Simulation summary

K3P11 (space group Pbcn) by r²SCAN+rVV10 → maximum phonon frequency 464 cm⁻¹, frequency of the highest longitudinal optical (LO) mode at the Γ point 464 cm⁻¹, average phonon wavenumber 243 cm⁻¹, Debye temperature from the mean phonon frequency 467 K, largest phonon band gap 47 cm⁻¹, vibrational zero-point energy 45.3 meV per atom
La4Ge3S12 (space group R3c) by DFT (r2SCAN) → maximum phonon frequency 422 cm⁻¹, frequency of the highest longitudinal optical (LO) mode at the Γ point 422 cm⁻¹, average phonon wavenumber 200 cm⁻¹, Debye temperature from the mean phonon frequency 384 K, largest phonon band gap 73 cm⁻¹, vibrational zero-point energy 37.3 meV per atom
trigonal Zn4MnO5 (space group P3m1) by r²SCAN+U → maximum phonon frequency 564 cm⁻¹, average phonon wavenumber 313 cm⁻¹, Debye temperature from the mean phonon frequency 601 K, largest phonon band gap 108 cm⁻¹, vibrational zero-point energy 58.3 meV per atom, constant-volume specific heat capacity at 298 K 0.506 J/g·K
monoclinic Zr(AsO4)F (space group C2/m) by DFT (r2SCAN) → maximum phonon frequency 1046 cm⁻¹, frequency of the highest longitudinal optical (LO) mode at the Γ point 1046 cm⁻¹, average phonon wavenumber 394 cm⁻¹, Debye temperature from the mean phonon frequency 756 K, largest phonon band gap 158 cm⁻¹, vibrational zero-point energy 73.3 meV per atom
rhombohedral ordered MgTe0.75Se0.25 (space group R3m) by r²SCAN+rVV10 → maximum phonon frequency 320 cm⁻¹, frequency of the highest longitudinal optical (LO) mode at the Γ point 320 cm⁻¹, average phonon wavenumber 167 cm⁻¹, Debye temperature from the mean phonon frequency 321 K, largest phonon band gap 68 cm⁻¹, vibrational zero-point energy 31.1 meV per atom
tetragonal Pu2Pd2In (space group P4/mbm) by DFT (r2SCAN) → maximum phonon frequency 157 cm⁻¹, average phonon wavenumber 86 cm⁻¹, Debye temperature from the mean phonon frequency 165 K, largest phonon band gap 21 cm⁻¹, vibrational zero-point energy 16.0 meV per atom, constant-volume specific heat capacity at 298 K 0.150 J/g·K
triclinic Ca3CoRhO6 (space group P-1) by r²SCAN+U → maximum phonon frequency 668 cm⁻¹, average phonon wavenumber 311 cm⁻¹, Debye temperature from the mean phonon frequency 596 K, largest phonon band gap 47 cm⁻¹, vibrational zero-point energy 57.8 meV per atom, constant-volume specific heat capacity at 298 K 0.590 J/g·K
trigonal Ba2CuZnO2Se2 (space group P3m1) by DFT (r2SCAN) → maximum phonon frequency 570 cm⁻¹, average phonon wavenumber 175 cm⁻¹, Debye temperature from the mean phonon frequency 336 K, largest phonon band gap 77 cm⁻¹, vibrational zero-point energy 32.6 meV per atom, constant-volume specific heat capacity at 298 K 0.310 J/g·K
MgTiRhGa (space group F-43m) by DFT (r2SCAN) → maximum phonon frequency 370 cm⁻¹, frequency of the highest longitudinal optical (LO) mode at the Γ point 342 cm⁻¹, average phonon wavenumber 207 cm⁻¹, Debye temperature from the mean phonon frequency 397 K, largest phonon band gap 42 cm⁻¹, vibrational zero-point energy 38.4 meV per atom
hexagonal YPt2Sn (space group P63/mmc) by DFT (r2SCAN) → maximum phonon frequency 193 cm⁻¹, average phonon wavenumber 116 cm⁻¹, Debye temperature from the mean phonon frequency 223 K, largest phonon band gap 16 cm⁻¹, vibrational zero-point energy 21.6 meV per atom, constant-volume specific heat capacity at 298 K 0.162 J/g·K
tetragonal titanium diantimonide (space group I4/mcm) by DFT (r2SCAN) → maximum phonon frequency 277 cm⁻¹, average phonon wavenumber 153 cm⁻¹, Debye temperature from the mean phonon frequency 294 K, largest phonon band gap 0 cm⁻¹, vibrational zero-point energy 28.5 meV per atom, constant-volume specific heat capacity at 298 K 0.244 J/g·K
tetragonal BiCu2O4 (space group I41/a) by DFT (r2SCAN) (remark: may be too low, without LO-TO splitting) → maximum phonon frequency 635 cm⁻¹
MgO (space group P63mc) by DFT (r2SCAN) → maximum phonon frequency 720 cm⁻¹, frequency of the highest longitudinal optical (LO) mode at the Γ point 720 cm⁻¹, average phonon wavenumber 407 cm⁻¹, Debye temperature from the mean phonon frequency 781 K, largest phonon band gap 0 cm⁻¹, vibrational zero-point energy 75.7 meV per atom; vs experimental value: MgO (Fm-3m): zone-centre LO phonon 725 cm⁻¹ (295 K, from zero of dielectric function, infrared reflectivity fit), Debye temperature 945 K (300 K, from elastic constants)
Au2CuAl (space group Fm-3m) by DFT (r2SCAN) → maximum phonon frequency 254 cm⁻¹
monoclinic Al2CrO5 (space group C2/c) by r²SCAN+U → maximum phonon frequency 842 cm⁻¹, frequency of the highest longitudinal optical (LO) mode at the Γ point 837 cm⁻¹, average phonon wavenumber 469 cm⁻¹, Debye temperature from the mean phonon frequency 900 K, largest phonon band gap 0 cm⁻¹, vibrational zero-point energy 87.3 meV per atom
orthorhombic Ba4Mn3O10 (space group Cmce) by r²SCAN+U → maximum phonon frequency 746 cm⁻¹, average phonon wavenumber 320 cm⁻¹, Debye temperature from the mean phonon frequency 614 K, largest phonon band gap 0 cm⁻¹, vibrational zero-point energy 59.6 meV per atom, constant-volume specific heat capacity at 298 K 0.387 J/g·K
orthorhombic Tl2SbF5 (space group Cmcm) by r²SCAN+rVV10 → maximum phonon frequency 540 cm⁻¹, frequency of the highest longitudinal optical (LO) mode at the Γ point 540 cm⁻¹, average phonon wavenumber 174 cm⁻¹, Debye temperature from the mean phonon frequency 333 K, largest phonon band gap 66 cm⁻¹, vibrational zero-point energy 32.3 meV per atom
orthorhombic Cs2Pt3S4 (space group Fmmm) by r²SCAN+rVV10 → maximum phonon frequency 392 cm⁻¹, average phonon wavenumber 174 cm⁻¹, Debye temperature from the mean phonon frequency 334 K, largest phonon band gap 67 cm⁻¹, vibrational zero-point energy 32.4 meV per atom, constant-volume specific heat capacity at 298 K 0.212 J/g·K
cubic GaV4S8 (space group F-43m) by DFT (r2SCAN) → maximum phonon frequency 463 cm⁻¹, average phonon wavenumber 254 cm⁻¹, Debye temperature from the mean phonon frequency 488 K, largest phonon band gap 34 cm⁻¹, vibrational zero-point energy 47.3 meV per atom, constant-volume specific heat capacity at 298 K 0.533 J/g·K
rhombohedral scandium aluminate (space group R-3) by DFT (r2SCAN) → maximum phonon frequency 801 cm⁻¹, frequency of the highest longitudinal optical (LO) mode at the Γ point 801 cm⁻¹, average phonon wavenumber 424 cm⁻¹, Debye temperature from the mean phonon frequency 813 K, largest phonon band gap 0 cm⁻¹, vibrational zero-point energy 78.8 meV per atom
hexagonal Zn2Mo3O8 (space group P63mc) by r²SCAN+U → maximum phonon frequency 848 cm⁻¹, average phonon wavenumber 388 cm⁻¹, Debye temperature from the mean phonon frequency 744 K, largest phonon band gap 75 cm⁻¹, vibrational zero-point energy 72.1 meV per atom, constant-volume specific heat capacity at 298 K 0.438 J/g·K
hexagonal Nb4GaC3 (space group P63/mmc) by DFT (r2SCAN) → maximum phonon frequency 658 cm⁻¹, average phonon wavenumber 345 cm⁻¹, Debye temperature from the mean phonon frequency 662 K, largest phonon band gap 213 cm⁻¹, vibrational zero-point energy 64.2 meV per atom, constant-volume specific heat capacity at 298 K 0.323 J/g·K
monoclinic MnNbO4 (space group C2/m) by r²SCAN+U → maximum phonon frequency 982 cm⁻¹, frequency of the highest longitudinal optical (LO) mode at the Γ point 976 cm⁻¹, average phonon wavenumber 376 cm⁻¹, Debye temperature from the mean phonon frequency 722 K, largest phonon band gap 28 cm⁻¹, vibrational zero-point energy 70.0 meV per atom
trigonal Ca2In2S5 (space group P-3m1) by r²SCAN+rVV10 → maximum phonon frequency 421 cm⁻¹, average phonon wavenumber 199 cm⁻¹, Debye temperature from the mean phonon frequency 381 K, largest phonon band gap 43 cm⁻¹, vibrational zero-point energy 36.9 meV per atom, constant-volume specific heat capacity at 298 K 0.437 J/g·K
orthorhombic perovskite samarium orthoferrite by r²SCAN+U → maximum phonon frequency 656 cm⁻¹, average phonon wavenumber 323 cm⁻¹, Debye temperature from the mean phonon frequency 620 K, largest phonon band gap 53 cm⁻¹, vibrational zero-point energy 60.1 meV per atom, constant-volume specific heat capacity at 298 K 0.393 J/g·K
SrSbF7 (space group P-1) by DFT (r2SCAN) → maximum phonon frequency 712 cm⁻¹, frequency of the highest longitudinal optical (LO) mode at the Γ point 712 cm⁻¹, average phonon wavenumber 281 cm⁻¹, Debye temperature from the mean phonon frequency 540 K, largest phonon band gap 210 cm⁻¹, vibrational zero-point energy 52.3 meV per atom
monoclinic SrAg2CrF8 (space group P2/m) by r²SCAN+U (remark: has imaginary modes; may be too low, without LO-TO splitting) → maximum phonon frequency 545 cm⁻¹
Ca2Pt2Ga (space group C2/c) by DFT (r2SCAN) → maximum phonon frequency 241 cm⁻¹, average phonon wavenumber 136 cm⁻¹, Debye temperature from the mean phonon frequency 261 K, largest phonon band gap 0 cm⁻¹, vibrational zero-point energy 25.3 meV per atom, constant-volume specific heat capacity at 298 K 0.222 J/g·K
double perovskite Ca2GaTaO6 by DFT (r2SCAN) → maximum phonon frequency 827 cm⁻¹, average phonon wavenumber 345 cm⁻¹, Debye temperature from the mean phonon frequency 661 K, largest phonon band gap 106 cm⁻¹, vibrational zero-point energy 64.1 meV per atom, constant-volume specific heat capacity at 298 K 0.456 J/g·K
triclinic Sr2MnN3 (space group P-1) by DFT (r2SCAN) → maximum phonon frequency 838 cm⁻¹, average phonon wavenumber 326 cm⁻¹, Debye temperature from the mean phonon frequency 626 K, largest phonon band gap 76 cm⁻¹, vibrational zero-point energy 60.7 meV per atom, constant-volume specific heat capacity at 298 K 0.435 J/g·K
monoclinic CuCdAlTe3 (space group Cm) by r²SCAN+rVV10 → maximum phonon frequency 341 cm⁻¹, frequency of the highest longitudinal optical (LO) mode at the Γ point 341 cm⁻¹, average phonon wavenumber 139 cm⁻¹, Debye temperature from the mean phonon frequency 267 K, largest phonon band gap 68 cm⁻¹, vibrational zero-point energy 25.9 meV per atom
orthorhombic CuC6N2H4SCl (space group Ima2) by r²SCAN+rVV10 → maximum phonon frequency 3203 cm⁻¹